As2Cl (C2/m)
functional: AFQMC on cohesion (against r2SCAN+rVV10)
AFQMC correction to the cohesive energy: -0.08 eV atom⁻¹

C$_{7}$H$_{7}$Cl$_{2}$NO$_{2}$S (P-1)
functional: r2SCAN+rVV10
valence-band separation E$_{v1}$ − E$_{v2}$: 0.30 eV

calcium platinum silicide (Ca$_{2}$PtSi$_{2}$) (C2/m)
functional: r²SCAN
Pt 5d electron count per atom (filled states): 9.1
band center ε_5d − E$_{F}$ of occupied Pt states: -3.74 eV
Si 3p electron count per atom (filled states): 3.4
band center ε_3p − E$_{F}$ of occupied Si states: -2.60 eV

SiNF (Pmn21)
functional: HSE
calculated E$_{g}$ (direct): 6.86 eV

alpha-NaFeO2-type KBiSe$_{2}$, n-type conduction
functional: HSE06 + spin-orbit coupling
S (600 K, doping 1e+18 cm⁻³): -452 μV K⁻¹
S (600 K, doping 1e+19 cm⁻³): -261 μV K⁻¹
S (600 K, doping 1e+20 cm⁻³): -106 μV K⁻¹

monoclinic K3Ce2PrS6 (C2/m)
functional: r2SCAN+rVV10
E$_{form}$: -2.1 eV atom⁻¹

Fm-3m VH$_{2}$(110) on top of Ia-3 Gd$_{2}$O$_{3}$(110)
functional: r2SCAN+rVV10
d$_{min}$ (film–substrate): 1.93 angstrom
interface dipole potential step ΔV: 1.86 eV

lithium niobium sulfide (Li$_{3}$NbS$_{4}$) (P-43m)
functional: TPSS
calculated VBM–CBM gap: 3.0 eV